Simulation summary

With r2SCAN+rVV10, we obtain for an AlB2-type BaGa2(0001) slab in P6/mmm a work function of 1.64 eV. Calculations on an Y2Ni3Ir(02-21) slab in R-3m (no spin) with DFT-PBEsol yield a work function of 3.65 eV. With r2SCAN+rVV10, we obtain for a Tb2OI2(0001) slab in R-3m a work function of 3.40 eV. With r2SCAN+rVV10, we obtain for a BaCdBi2(114) slab in I4/mmm a work function of 3.53 eV. Calculations on a Sr3Pd2Ag2Ge4(010) slab in Immm (outermost layer Sr3Pd2Ag2Ge4, subsurface Sr3Pd2Ag2Ge4) with DFT (r2SCAN) yield a work function of 3.57 eV. Calculations on a Ca2Co12P7(0001) slab in P-6 (outermost layer CaCo6P4, subsurface CaCo6P3) with DFT (r2SCAN) yield a work function of 4.27 eV. Calculations on the (10-10) surface of Pd2Cu7 in P-31m (7.8 Å film) with TM yield a work function of 4.42 eV. Calculations on a L12 FeNi3(111) slab in Pm-3m with DFT (r2SCAN) yield a work function of 5.05 eV.